cubic Mg3Ni20P6 (space group Fm-3m) | r2SCAN | energy above hull 0.0 meV/atom | cohesive energy 4.56 eV/atom | states at Fermi level 0.17 per eV per atom | unenhanced Sommerfeld coefficient 11.9 mJ/(mol K²) | density 7.15 g/cm³
Ir4Ge3Si (space group Pm) | r2SCAN | energy above hull 29 meV/atom | cohesive energy 6.03 eV/atom | states at Fermi level 0.53 per eV per atom | unenhanced Sommerfeld coefficient 9.92 mJ/(mol K²) | density 13.79 g/cm³ | formation energy with spin-orbit coupling -0.402 eV/atom
orthorhombic EuSn (space group Cmcm) | r2SCAN | isochoric heat capacity (50 K) 30.0 J/(mol K) | isochoric heat capacity (100 K) 43.2 J/(mol K) | isochoric heat capacity (200 K) 48.0 J/(mol K) | isochoric heat capacity (298 K) 49.0 J/(mol K) | isochoric heat capacity (600 K) 49.6 J/(mol K) | isochoric heat capacity (1000 K) 49.8 J/(mol K)
NiTi2O5 (space group Cmcm) | r2SCAN+U | volume at 300 K 11.46 Å³/atom | density at 300 K 4.25 g/cm³ | static bulk modulus 184 GPa | bulk modulus at 0 K 179 GPa | bulk modulus at 300 K 177 GPa | heat capacity at constant pressure at 300 K 152.0 J/(mol K)
GdPt2Si2 (space group P4/nmm) | r2SCAN | isochoric heat capacity (50 K) 43.5 J/(mol K) | isochoric heat capacity (100 K) 75.5 J/(mol K) | isochoric heat capacity (200 K) 104.5 J/(mol K) | isochoric heat capacity (298 K) 114.5 J/(mol K) | isochoric heat capacity (600 K) 122.0 J/(mol K) | isochoric heat capacity (1000 K) 123.5 J/(mol K)
tetragonal Al3CuLa (space group I4mm) | r2SCAN | energy above hull 0.0 meV/atom | cohesive energy 4.23 eV/atom | states at Fermi level 0.27 per eV per atom | unenhanced Sommerfeld coefficient 3.20 mJ/(mol K²) | density 4.80 g/cm³
cubic Ir6La12Sn (space group Im-3) | r2SCAN | energy above hull 65 meV/atom | cohesive energy 5.59 eV/atom | states at Fermi level 0.49 per eV per atom | unenhanced Sommerfeld coefficient 21.7 mJ/(mol K²) | density 8.58 g/cm³ | formation energy with spin-orbit coupling -0.661 eV/atom
LiZrNiIn (space group P4/nmm) | PBEsol+DMFT | electronic heat capacity coefficient γ 5.016 mJ/(mol K²)
hexagonal AsNiZr (space group P-6m2) | r2SCAN | energy above hull 0.0 meV/atom | cohesive energy 5.37 eV/atom | states at Fermi level 0.65 per eV per atom | unenhanced Sommerfeld coefficient 4.56 mJ/(mol K²) | density 7.79 g/cm³
rhombohedral CaSrTe2 (space group R-3m) | PET-OMAD-S (machine-learned potential) | entropy at 298.15 K 172.64 J/(mol K)
tetragonal Ca2Cu3IrSn4 (space group P-4m2) | r2SCAN | energy above hull 88 meV/atom | cohesive energy 3.93 eV/atom | states at Fermi level 0.45 per eV per atom | unenhanced Sommerfeld coefficient 10.7 mJ/(mol K²) | density 7.36 g/cm³ | formation energy with spin-orbit coupling -0.329 eV/atom
orthorhombic AgAuSr2 (space group Amm2) | r2SCAN | energy above hull 0.0 meV/atom | cohesive energy 3.03 eV/atom | states at Fermi level 0.61 per eV per atom | unenhanced Sommerfeld coefficient 5.76 mJ/(mol K²) | density 6.55 g/cm³ | formation energy with spin-orbit coupling -0.557 eV/atom
tetragonal Cu2HgS4Sn (space group I-42m) | r2SCAN | isochoric heat capacity (50 K) 68.0 J/(mol K) | isochoric heat capacity (100 K) 120.0 J/(mol K) | isochoric heat capacity (200 K) 168.8 J/(mol K) | isochoric heat capacity (298 K) 184.0 J/(mol K) | isochoric heat capacity (600 K) 195.2 J/(mol K) | isochoric heat capacity (1000 K) 198.4 J/(mol K)
zinc-blende ZnS (space group F-43m) | r2SCAN+rVV10, quasi-harmonic to first order, at constant pressure, with the electrons' part, if any | heat capacity at constant pressure at 300 K by r2SCAN 45.2 J/(mol K); vs expt.: heat capacity 11 cal/(mol K) (sphalerite, 298 K)
tetragonal Al2CaPd2 (space group I4/mmm) | r2SCAN | energy above hull 47 meV/atom | cohesive energy 4.28 eV/atom | states at Fermi level 0.48 per eV per atom | unenhanced Sommerfeld coefficient 5.70 mJ/(mol K²) | density 5.39 g/cm³
rhombohedral AlCdSbTe (space group R3m) | first-order quasi-harmonic phonons in HSE06 (with r2SCAN's k-mesh correction) | Reuss bulk modulus at 300 K by HSE06 46.0 GPa | mean linear thermal expansion from 300 to 1000 K by HSE06 5.9 10⁻⁶/K | mean linear thermal expansion at 300 K by HSE06 5.5 10⁻⁶/K | mean Grüneisen parameter at 300 K by HSE06 0.62 | heat capacity at constant pressure at 300 K by HSE06 94.8 J/(mol K) | thermal pressure coefficient at 300 K by HSE06 0.76 MPa/K